Computed values

orthorhombic Sc6In5Sn (Immm, orthorhombic) / r2SCAN / volume: 22 Å³ per atom
(001)-oriented monoclinic AgMnS2 surface (C2/m, monoclinic), outermost layer a half-occupied layer of Ag, subsurface S / r2SCAN / outer atoms move out from slab middle (Ag): 0.06 Å
monoclinic CsRbSiTe3 (C2/m, monoclinic) / r2SCAN+rVV10 / formation energy: -0.8 eV per atom
orthorhombic ZrCl3Br (Pmn2_1, orthorhombic) / HSE06+D3(BJ) / volume: 32 Å³ per atom
tetragonal Ba2CaPd4Bi3 (P-4m2, tetragonal) / r2SCAN+rVV10 / interband ε2 (0.5 eV): 41 / interband ε2 (0.75 eV): 34 / interband ε2 (1 eV): 16 / interband ε2 (1.25 eV): 15 / interband ε2 (1.5 eV): 18 / interband ε2 (2 eV): 11
Be2Br3Cl (Cm) / r2SCAN+rVV10 shifted to the HSE06 gap / onset of direct absorption at 1 per μm: 7.01 eV / calculated onset above band gap: 0.26 eV / onset of direct absorption at 10 per μm: 7.44 eV / direct absorption at 589 nm: 0.00 per μm / efficiency of an ideal solar cell 0.5 μm thick by direct absorption: 0.0 %
CaAg4P2 (Cmmm), +0.8% biaxial strain in the (001) plane / r2SCAN / lowest optical phonon at the zone centre (negative if imaginary): 67.32 cm⁻¹
tetragonal Rh2MnIn (P4/mmm, tetragonal) / r2SCAN / site moments (Rh): 0.34 μB / site moments (Mn): 4.07 μB / site moments (In): -0.03 μB
zircon-type HfSiO4, pair made of Al replacing Si and an O-site vacancy / HSE06 / binding energy (positive if they attract) (Al_Si(0) + v_O(+2) → Al_Si–v_O(+2)): 1.08 eV / binding energy (positive if they attract) (Al_Si(-1) + v_O(+2) → Al_Si–v_O(+1)): 1.19 eV / binding energy (positive if they attract) (Al_Si(-1) + v_O(+1) → Al_Si–v_O(0)): 0.88 eV / binding energy (positive if they attract) (Al_Si(-1) + v_O(0) → Al_Si–v_O(-1)): -0.23 eV / binding energy (positive if they attract) (Al_Si(-1) + v_O(-1) → Al_Si–v_O(-2)): -0.70 eV / binding energy (positive if they attract) (Al_Si(-1) + v_O(-2) → Al_Si–v_O(-3)): -1.37 eV
tetragonal Rb2Mg2HF5 (P4/mmm, tetragonal) / r2SCAN / r2SCAN gap without the coupling: 6.69 eV
Ti4CrSi3 (I4/mcm), (100) surface, ending in Ti over Si / r2SCAN / work function: 4.1 eV
(010)-oriented monoclinic IrGe2 surface (C2/m, monoclinic), outermost layer IrGe2, subsurface IrGe2 / r2SCAN / tensile surface stress averaged over directions: -0.1 N/m
triclinic Tl2U3TaO12 (P-1, triclinic) / r2SCAN+U / formation energy: -2.9 eV per atom
tetragonal BaLuCuFeO5 (P4mm, tetragonal) / r2SCAN+U / bulk over shear modulus: 1.91 / longitudinal sound speed: 5.25 km/s / transverse sound speed: 2.92 km/s / mean sound speed: 3.25 km/s / Debye temperature: 414 K / minimum lattice thermal conductivity: 1.1 W/(m K)
CaIn5O8 (F-43m) / r2SCAN / electron phonon coupling lambda: 0.97 / three lowest branches share of lambda: 8 % / superconducting temperature: 13 K / superconducting temperature anisotropic: 14 K / superconducting temperature by McMillan's formula: 14 K / superconducting temperature by Allen and Dynes formula: 14 K
rhombohedral Bi4Te3S3 (R3m, rhombohedral) / derived from AMSET without the carriers' screening of phonons (r2SCAN's bands fitted to HSE06's, with spin-orbit coupling), and from the phonons' Boltzmann equation (r2SCAN+rVV10) / peak figure of merit with holes at 600 K for the lattice scaled from 300 K: 0.234